{"formula": "CsRh3O6", "sg": "Cm, No. 8", "xc": "r2SCAN meta-GGA", "remark": "the magnetic order is undecided", "total magnetic moment per formula unit [Bohr magnetons]": 0.00}
{"formula": "La2Mn2Ge2N", "sg": "C2/m, No. 12", "xc": "r2SCAN meta-GGA", "magnetic moment per formula unit [μB]": 0.00}
{"formula": "NiV3S6", "sg": "P-1", "xc": "r2SCAN meta-GGA", "net moment [μB/formula unit]": 3.0}
{"formula": "ZrCo2Si2", "sg": "I4/mmm, No. 139", "xc": "r2SCAN meta-GGA", "net moment per formula unit [μB]": 0.00}
{"formula": "CoRu7", "sg": "P-6m2, No. 187", "xc": "r2SCAN meta-GGA", "total magnetic moment per formula unit [μB]": 0.00}
{"formula": "(C4H5O2N3)(NH3)", "sg": "P1, No. 1", "xc": "HSE06+D3", "magnetic moment [μB/formula unit]": 0.00}
{"formula": "Ti2Co3Al", "sg": "P4/mmm, No. 123", "xc": "HSE12s", "remark": "doubtful; another spin order may be lower", "total magnetic moment [μB/formula unit]": 2.69}
{"formula": "Ca2RuNbO6", "sg": "P21/m, No. 11", "xc": "r2SCAN meta-GGA", "net moment per formula unit [μB]": 1.0}
{"formula": "Ni5Ag3", "sg": "Cmmm, No. 65", "xc": "GGA-PBEsol", "net moment per formula unit [μB]": 2.11}
{"formula": "rutile VO2", "sg": "P42/mnm", "xc": "DFT-LDA", "net moment [μB/formula unit]": 0.81}
{"formula": "LiSrPuTe3", "sg": "P21/m, No. 11", "xc": "r2SCAN+rVV10", "total magnetic moment [μB per formula unit]": 0.00}
{"formula": "Ag2ZnSn", "sg": "P4/mmm, No. 123", "xc": "r2SCAN+rVV10", "magnetic moment per formula unit [μB]": 0.00}
{"formula": "BaSrZn", "sg": "P4/mmm, No. 123", "xc": "r2SCAN meta-GGA", "total magnetic moment per formula unit [Bohr magnetons]": 0.00}
{"formula": "Ca6AlFeO2", "sg": "Fm-3m", "xc": "r2SCAN+SOC", "remark": "doubtful; another spin order may be lower", "magnetic moment [μB per formula unit]": 3.97}
{"formula": "TiNbSn", "sg": "Cmcm, No. 63", "xc": "r2SCAN meta-GGA", "magnetic moment per formula unit [μB]": 0.00}
{"formula": "TiVIr2O8", "sg": "Immm", "xc": "SCAN", "remark": "another spin order may be lower", "net magnetic moment [μB/formula unit]": 0.52}